Calculated properties

1. Ni₄Sc₃Si₄ (Immm): r²SCAN ΔEf -0.8 eV/atom
2. ThTl₂Br₆ (P2₁/c): r2SCAN+rVV10 electron effective mass m* 8.20 m0
3. K2CdP2O6 (C2/m): r2SCAN shifted to the HSE06 gap RI (long-wavelength limit) 1.69, ε∞ 2.85, refractive index n (λ = 589 nm) 1.71, long-wavelength birefringence 0.015, optical anisotropy Δn (589 nm) 0.021, Abbe's number 51
4. ZnAuRh (P6₃/mmc): r²SCAN shear elastic modulus 37.7 GPa, modulus of elasticity in tension 105 GPa, ν 0.40, ρ_calc 13.6 g/cc, incompressibility K 173 GPa, universal anisotropy factor AU 1.2